Formula, Symmetry, Theory, Result
rhombohedral TcWLi₂O₆, R3, r2SCAN+U, volume of the unit cell (hexagonal axes) 324.9 Å³; number of atoms in the cell 30
monoclinic EuSrN₄, C2, r²SCAN, volume of the unit cell 174.5 Å³; number of formula units Z 2